Simulation summary

[r²SCAN] zirconium cobalt germanide (ZrCoGe) in Pnma: states at the Fermi level = 0.64 per eV per atom
[HSE] monoclinic ZrO2, F_i–La_Zr pair (remark: the host may rearrange around La_Zr–F_i(0); the host may rearrange around F_i(0); F_i can rearrange into a lower defect): binding energy (positive if they attract) (between neutral defects) = 2.43 eV
[r²SCAN] magnesium zinc selenide (MgZn4Se5) in P3m1: lattice thermal conductivity along a at 300 K by the Boltzmann equation in r2SCAN = 13.62 W/(m K), lattice thermal conductivity along b at 300 K by the Boltzmann equation in r2SCAN = 13.62 W/(m K), lattice thermal conductivity along c at 300 K by the Boltzmann equation in r2SCAN = 8.79 W/(m K), free path beyond which half of the heat is carried at 300 K by the Boltzmann equation in r2SCAN = 82.0 nm, mean lattice thermal conductivity with one isotope of each element at 300 K by the Boltzmann equation in r2SCAN = 12.75 W/(m K), share of the heat-carrying phonons' scattering that is by four-phonon collisions at 300 K by the Boltzmann equation in r2SCAN = 15.0 %
[r²SCAN] Ag2SiS3 in P21/c, Pt substituting for Ag (4-fold site), 1 in 8: net spin moment of the cell = 1 μB, largest spin moment on one atom = 0.364 μB
[PET-OMat-S (machine-learned potential)] titanium gold arsenide (Ti6AuAs2) in P31m, V_As⁰ center, 27-atom cell, μ_i = μ_i(pure element): defect formation energy = 3.8 eV
[r²SCAN] AlCs3Ge2O7(010) surface in C2/c, outermost layer 2 Cs, subsurface O: tensile surface stress averaged over directions = 0.3 N/m
[r²SCAN] RuZnSn4 in I4/mcm: mean Bader basin volume (Ru) = 19.4 Å³, mean Bader basin volume (Zn) = 14.9 Å³, mean Bader basin volume (Sn) = 22.8 Å³
[r²SCAN] palladium zirconium oxide (Pd2ZrO6) in P-31m, 300 K: lattice thermal conductivity within one 100 nm grain (a) = 14 W/(m K), lattice thermal conductivity within one 100 nm grain (b) = 14 W/(m K), lattice thermal conductivity within one 100 nm grain (c) = 10 W/(m K)
[r²SCAN] intermetallic La2Ir5Ga4 in Fmmm: electrons per atom (filled shells, La 5d) = 2.0, band centre from the Fermi level (filled shells, La 5d) = -2.88 eV, electrons per atom (filled shells, La 4f) = 0.2, band centre from the Fermi level (filled shells, La 4f) = -1.88 eV, electrons per atom (filled shells, Ir 5d) = 8.1, band centre from the Fermi level (filled shells, Ir 5d) = -2.57 eV
[r2SCAN+rVV10] cadmium thallium bismuth arsenide (Cd4TlBiAs4) in P2/m: density = 7.68 g/cm³, energy above competing phases = 34 meV/atom, cohesive energy = 2.34 eV/atom, states at Fermi level = 0.05 per eV per atom
[r2SCAN with spin–orbit coupling] strontium magnesium silicide (SrMgSi) in Pnma, n-type conduction (remark: The undoped crystal's own electrons and holes change the coefficient by 10 μV/K or more up to 10¹⁸ per cm³ at 300 K, up to 10¹⁹ at 600 K and up to 10²⁰ at 900 K, and the second set's often at heavier doping and lower temperature too. Those values hang on the gap, and on giving electrons and holes the same relaxation time. r2SCAN usually makes a gap too narrow. HSE06 gives these bands a gap of 0.35 eV): Seebeck coefficient at 600 K (doping 1e+18 per cm³) = -113 μV/K, Seebeck coefficient at 600 K (doping 1e+19 per cm³) = -261 μV/K, Seebeck coefficient at 600 K (doping 1e+20 per cm³) = -181 μV/K, Seebeck coefficient at 600 K (doping 1e+21 per cm³) = -98 μV/K
[r²SCAN] Sr4CaSi2 in C2/m (remark: the magnetic order is undecided): largest atomic moment = 0.09 μB, size of the spin polarisation at Fermi level = 9 %